{"compound": "K2TlAlS4", "space_group": "I-4", "method": "DFT-r2SCAN", "cell volume (Z = 2) [Å³]": 439.5}
{"compound": "AlInSi2S6", "space_group": "P312", "method": "DFT (LDA)", "cell volume (10 atoms) [Å³]": 198.4, "volume per atom [Å³]": 19.84}
{"compound": "CsBe4P2As", "space_group": "P4/mmm", "method": "PET-MAD-S 1.6 (machine-learned potential)", "cell volume [Å³]": 141.7, "number of atoms in the cell": 8, "volume per atom [Å³]": 17.71}
{"compound": "BaSrPb2O6", "space_group": "Imm2", "method": "DFT-r2SCAN", "cell volume [Å³]": 306.5, "number of formula units Z": 2, "volume per atom [Å³]": 15.32}
{"compound": "FeCoPd5", "space_group": "R3m", "method": "EAM (force field)", "cell volume (hexagonal axes) [Å³]": 292.0, "number of formula units Z": 3}
{"compound": "YZn2", "space_group": "Fd-3m", "method": "DFT-r2SCAN", "cell volume (24 atoms) [Å³]": 452.2, "volume per atom [Å³]": 18.84}
{"compound": "Fe6PtNi2", "space_group": "P-3m1", "method": "DFT-HSE06", "cell volume [Å³]": 115.0, "number of formula units Z": 1, "volume per atom [Å³]": 12.78}
{"compound": "Co2FeAl", "space_group": "Cmcm", "method": "PET-OMat-S (machine-learned potential)", "cell volume (32 atoms) [Å³]": 370.4}
{"compound": "omeiite (OsAs2)", "method": "SCAN", "cell volume [Å³]": 100.6, "number of atoms in the cell": 6, "volume per atom [Å³]": 16.77}
{"compound": "BaCdSiS4", "space_group": "I-4", "method": "DFT-r2SCAN", "cell volume [Å³]": 365.3, "number of formula units Z": 2}
{"compound": "Mo2Re2S5TeSe2", "space_group": "Pm", "method": "rVV10", "cell volume [Å³]": 240.6, "number of formula units Z": 1, "volume per atom [Å³]": 20.05}
{"compound": "BaSr3Mg2S4Br4", "space_group": "Amm2", "method": "PET-MAD-S 1.6 (machine-learned potential)", "cell volume (28 atoms) [Å³]": 773.3}